According to DFT (r2SCAN), NiAs-type nickel bismuthide (No. 194) has a volume of the conventional unit cell of 76.99 Å³, a number of atoms in the cell of 4 and a volume per atom of 19.25 Å³.
According to PBE+D3(BJ), SnCl4 (tetrachlorostannane) (No. 13) has a volume of the conventional unit cell of 272.1 Å³ and a number of formula units Z of 2.
At the DFT (PBEsol) level, Cd3Be2S3Te2 (I-4m2) shows a volume of the conventional unit cell of 470.7 Å³, a number of atoms in the cell of 20 and a volume per atom of 23.53 Å³.
At the DFT (r2SCAN) level, face-centered cubic elemental tin shows a volume of the conventional unit cell of 109.3 Å³, a number of atoms in the cell of 4 and a volume per atom of 27.32 Å³.
At the r2SCAN+rVV10 level, C11H12N4 (No. 2) shows a volume of the conventional unit cell (Z = 2) of 492.5 Å³.
According to hybrid DFT (HSE06), RuInAgH6 (No. 149) has a volume of the conventional unit cell (9 atoms) of 91.65 Å³ and a volume per atom of 10.18 Å³.
At the DFT (PBE) level, Ga2In2AsP3 (No. 160) shows a volume of the conventional unit cell (hexagonal axes) of 584.3 Å³ and a number of formula units Z of 3.
According to DFT (PBEsol), GaCoFeSi (No. 216) has a volume of the conventional unit cell (Z = 4) of 173.3 Å³.
At the r2SCAN+rVV10 level, Ag5AsSe4 (No. 1) shows a volume of the conventional unit cell of 222.3 Å³, a number of formula units Z of 1 and a volume per atom of 22.23 Å³.
At the DFT (PBEsol) level, PbZnCu2S4 (No. 121) shows a volume of the conventional unit cell (Z = 2) of 322.7 Å³.
According to DFT (PBEsol), alpha-sodium cobalt oxide has a volume of the conventional unit cell (hexagonal axes) of 111.8 Å³, a number of formula units Z of 3 and a volume per atom of 9.321 Å³.
According to DFT (r2SCAN), Al3Co3WTi (No. 166) has a volume of the conventional unit cell (hexagonal axes, 24 atoms) of 322.7 Å³ and a volume per atom of 13.45 Å³.